K₂Na(CO₃)(HCO₃)·2H₂O (Pnma), (010) surface, outermost layer K, subsurface O, from the bulk band edges by HSE -> surface electron affinity χ -0.52 eV
Ag₂GeO₃ (P2₁2₁2₁), (011) surface, outermost layer half a plane of Ag, subsurface Ag, from the bulk band edges by HSE -> surface electron affinity χ 4.91 eV
chalcopyrite CuBSe₂, (110) surface, 5.6 Å film by HISS -> surface electron affinity χ 4.09 eV
Fr2PoCl4Br2 (I4/mmm), (100) surface, 7.7 Å film by MS1 -> surface electron affinity χ 3.39 eV